Computed values

formula  symmetry  functional  result
N3Na  R-3m, rhombohedral  WC  volume of the conventional unit cell (hexagonal axes, Z = 3) 179.1 Å³
L10 NiPd  -  DFT-PBEsol  volume of the conventional unit cell 25.23 Å³; number of atoms in the cell 2